CrWO₄ (Cmmm)
functional: r2SCAN+U shifted to the HSE06 gap
calculated onset above band gap: 1.57 eV
onset of direct absorption at 10 per μm: 3.17 eV
direct absorption at 589 nm: 0.80 per μm
efficiency of an ideal solar cell 0.5 μm thick by direct absorption: 3.6 %

HfNb₂B₄ (Immm)
functional: r2SCAN meta-GGA
calculated band gap with spin-orbit coupling: 0.00 eV

Sr₂Pt₃AuAs₄ (P4̄m2)
functional: r2SCAN meta-GGA
plasma frequency: 3.91 eV
rms Fermi velocity: 6.70 ×10⁵ m/s
resistivity times mean free path: 22.6 ×10⁻¹⁶ Ω m²
lowest plasma frequency: 2.60 eV
highest plasma frequency: 4.42 eV
resistivity times mean free path along best axis: 18.1 ×10⁻¹⁶ Ω m²

Mn₂₁Ru₂C₆ (Fm3̄m)
functional: r2SCAN meta-GGA
nearest neighbours (Mn–C): 2.14 Å
nearest neighbours (Mn–Mn): 2.51 Å
nearest neighbours (Mn–Ru): 2.51 Å

ZnO (F-43m), (110) surface, ending in ZnO over ZnO, from the bulk band edges
functional: r2SCAN meta-GGA
surface electron affinity: 5.00 eV
expt.: ZnO (P63mc): surface electron affinity = 4.5 eV

BaSrAg₂Ge₆ (Amm2)
functional: optB88-vdW
volume: 24.1 Å³ per atom

FeIr (Pm3̄m)
functional: r2SCAN + SOC
magnetic anisotropy constant: 0.0042 MJ/m³
magnetic anisotropy energy: 0.0007 meV per magnetic atom

amorphous Sn46Ga35Zn19 oxide
functional: r2SCAN+rVV10
remark: a learned potential made the glass; this method failed its lab check; its conductivities tend to be low
Allen-Feldman thermal conductivity (600 K): 0.977 W/(m K)

monoclinic ZnSiO₃(100) deposited on trigonal SrGeTeO₆(0001)
functional: r2SCAN+rVV10
work of separation: 1.90 J/m²
shortest distance across: 1.99 Å
interface dipole: 3.31 eV

Cs₅H₃F₂ (C2/m), +2.4% biaxial strain in the (001) plane, other dimensions held
functional: r2SCAN+D4
calculated smallest direct gap: 3.268 eV

bixbyite In₂O₃ (Ia3̄), substitutional Ge impurity at the In site next to a substitutional Zr impurity at the In site
functional: r2SCAN meta-GGA
binding energy (positive if they attract) (Ge_In(+1) + Zr_In(+1) → Ge_In–Zr_In(+2)): -0.29 eV

GeS (P2₁/m), substitutional Cl impurity at the S site, in the growth that favours it most
functional: r2SCAN+rVV10 with HSE06 band edges
remark: The perfect crystal gains by a distortion that a defect or a carrier set off in another calculation, so it is probably unstable at 0 K, and these numbers are for the undistorted form
formation energy with Fermi level in mid gap: 0.81 eV

Na(CH₄ON₂)Cl·H₂O (C2), n-type carriers
functional: HSE06 + SOC
Seebeck coefficient at 900 K (doping 1e+18 per cm³): -565 μV/K
Seebeck coefficient at 900 K (doping 1e+19 per cm³): -368 μV/K
Seebeck coefficient at 900 K (doping 1e+20 per cm³): -181 μV/K

Ag₈Mn₇PoF₄₈ (P1)
functional: r2SCAN meta-GGA
energy above competing phases: 12 meV/atom

Sr₂PtGa₄Sn₂ (I4/mmm)
functional: r2SCAN meta-GGA
field gradient Vzz (Sr): -0.59 ×10²¹ V/m²
field gradient's asymmetry (Sr): 0.00
quadrupole coupling size (Sr): 4.38 MHz
highest NQR line (Sr): 0.731 MHz
field gradient Vzz (Ga): -3.69 ×10²¹ V/m²
field gradient's asymmetry (Ga): 0.61

ScNi₄Ga (Cmmm)
functional: r2SCAN meta-GGA
states at the Fermi level: 0.54 per eV per atom

Ca2MgIr2Al (Ibam)
functional: r2SCAN meta-GGA
shear modulus: 34.5 GPa
Young's modulus: 89.2 GPa
Poisson ratio: 0.29
density: 6.91 g/cm³
hydrostatic bulk modulus: 71.4 GPa
universal anisotropy index: 0.20

Ir32In15AlB32 (C2/m)
functional: r2SCAN meta-GGA
energy of formation: -0.24 eV per atom

Mo₂Pt₃Ni (P6̄m2)
functional: HSE06 hybrid DFT
lowest optical phonon at the zone centre (negative if imaginary): 54.29 cm⁻¹

AuSn (P6/mmm)
functional: HSE06 hybrid DFT
remark: doubtful: it relaxed to a cell whose proportions differ from the given one's by over 8%; without LO-TO splitting
top optical phonon: 127 cm⁻¹

MgCdTe2 (I-42d), Li on Mg's site
functional: r2SCAN+rVV10 with HSE06 band edges
remark: further charges may be stable
transition level above valence band (0/-1): 0.42 eV
transition level below conduction band (0/-1): 2.03 eV

MnRu3Ga4 (Im-3m)
functional: r2SCAN meta-GGA
density: 9.73 g/cm³
cohesive energy: 4.53 eV/atom
states at Fermi level: 0.295 per eV per atom

Ba₂AlInO₅ (Fmm2)
functional: HLE16
mean electron mass: 0.54 electron masses

Rb₂TlMo₃F₁₂ (C2/m)
functional: r2SCAN+U
effective density of valence states at 300 K: 3.9e+20 per cm³
distance to the next valence band of its spin: 0.15 eV
distance to the valence top of the other spin: 0.21 eV

ZrMnB₄ (Pbam), double counting: fixed, bands: r2scan, kelvin: 600
functional: r2SCAN+DMFT at 600 K with a fixed double counting
magnetic ions' share of the states at the poorer edge of the gap by DMFT, taken as 0 if there is no gap or a wide band sets it: 0.00 %

ZrTe (I4₁md), (1 0 5) surface
functional: r2SCAN meta-GGA
surface energy: 1.12 J/m²

Mg₄HgSSe₄ (R3m)
functional: r2SCAN meta-GGA
volume: 26.2 Å³ per atom

ordered SrSe₀.₇₅S₀.₂₅ (R3̄m), substitutional N impurity at the Se site, site 6c at 0 0 0.25
functional: r2SCAN+rVV10 with HSE06 band edges
unpaired electrons (charge +1): 2
unpaired electrons (charge 0): 1
unpaired electrons (charge -1): 0.00

NbRu2Ir (P4/mmm)
functional: HSE06 hybrid DFT
calculated band gap: 0.00 eV

ZrAuZn₄ (P6/mmm)
functional: r2SCAN meta-GGA
mean Bader charge (Zr): 1.47 e
mean Bader charge (Au): -0.94 e
mean Bader charge (Zn): -0.13 e

Ca₃Ce₂ZrN₆ (C2/m)
functional: r2SCAN meta-GGA
rms displacement along one axis at 0 K (Ca): 0.046 Å
rms displacement along one axis at 0 K (Ce): 0.030 Å
rms displacement along one axis at 0 K (Zr): 0.035 Å
rms displacement along one axis at 0 K (N): 0.060 Å

K₂TcI₆ (P2₁/c)
functional: r2SCAN+rVV10
field gradient Vzz (K): 0.45 ×10²¹ V/m²
field gradient's asymmetry (K): 0.95
quadrupole coupling size (K): 0.655 MHz
highest NQR line (K): 0.373 MHz
field gradient Vzz (Tc): -0.59 ×10²¹ V/m²
field gradient's asymmetry (Tc): 0.49